Mn₃Pd₄In [I4/mmm], P = 2 GPa by PBEsol (remark: not the ground state) => change in volume -1.329 %
Te2As2S [R-3m], at 4 GPa by rev-vdW-DF2 => change in volume -7.748 %
ordered AgIn₀.₅Ga₀.₅Te₂ [I4̄], P = 4 GPa by HSE06 => change in volume -7.521 %
InAl₂P₃ [P3m1], P = 2 GPa by r²SCAN => change in volume -2.285 %